First-principles data

Q: What does r²SCAN give for the (100) surface of Mo3Ir in Pm-3n (ending in half a plane of Mo over Mo2Ir)?
A: The direction-averaged surface stress (tensile positive) is 3.1 N/m.

Task: estimate the r2SCAN+rVV10 result for the (110) facet of tetragonal CaSn4Te5 in I4/mmm, No. 139 (top layer CaSn4Te5, then CaSn4Te5).
Answer: direction-averaged surface stress (tensile positive) 0.0 N/m